Simulation summary

r²SCAN+rVV10 run on tetragonal Cs3Pu2Br5Cl2 (I4/mmm) finished: cell volume V = 970.6 Å³, number of atoms in the cell = 24, volume per atom = 40.44 Å³
vdW-DF-C09 run on monoclinic CuZn2O3 (copper zinc oxide) (Cm) (remark: doubtful) finished: unit-cell volume (Z = 4) = 280.4 Å³
r²SCAN+rVV10 run on triclinic C20Sb3O2F5 (P-1) finished: unit cell volume (Z = 2) = 707.4 Å³
GGA-PBEsol run on Li2AgSn (F-43m) finished: conventional cell volume (Z = 4) = 273.3 Å³
GGA-PBEsol run on trigonal LiYbMn2P2 (lithium ytterbium manganese phosphide) (P-3m1) (remark: not the ground state; doubtful) finished: volume of the unit cell (6 atoms) = 80.06 Å³
r²SCAN+rVV10 run on Ca2C6P (P-3m1) finished: volume of the conventional unit cell = 122.6 Å³, number of formula units Z = 1
r²SCAN+U+rVV10 run on FeVO4 (Cmcm) finished: cell volume V (Z = 4) = 282.5 Å³
r2SCAN meta-GGA run on tetragonal MnCu2NiTe4 (manganese copper nickel telluride) (P-42m) finished: unit cell volume (Z = 1) = 196.3 Å³
r2SCAN meta-GGA run on BaAl3 (Cmcm) finished: cell volume V (16 atoms) = 418.9 Å³, volume per atom = 26.18 Å³
WC run on NaCuGa2O4 (P-6m2) finished: unit cell volume (8 atoms) = 94.20 Å³
GGA-PBEsol run on tetragonal Ba-Zn-Sn compound BaZn2Sn2 (P4/nmm) finished: volume of the unit cell = 248.5 Å³, number of atoms in the cell = 10
PET-OMat-S (machine-learned potential) run on rhombohedral AlIn4Sb3As2 (R3m) finished: cell volume V (hexagonal axes) = 973.0 Å³, number of atoms in the cell = 30
SCAN+rVV10 run on fluorite-type PtAl2 (Fm-3m) finished: unit cell volume (Z = 4) = 200.8 Å³
GGA-PBE run on monoclinic Na3LiPt2S6 (sodium lithium platinum sulfide) (C2/m) finished: cell volume V = 454.3 Å³, number of formula units Z = 2
HSE06 hybrid DFT run on scheelite-type barium molybdate (I41/a) finished: conventional cell volume = 404.0 Å³, number of atoms in the cell = 24, volume per atom = 16.84 Å³
MACE-MPA-0 (machine-learned potential) run on rhombohedral Mn-Fe-Co compound Mn2FeCo (R3m) finished: unit cell volume (hexagonal axes) = 130.2 Å³, number of formula units Z = 3